DFT results

## Mo₄P₃Te₂ in R3m, rhombohedral
r²SCAN+D4 results
calculated isolated monolayer bandgap: 0.00 eV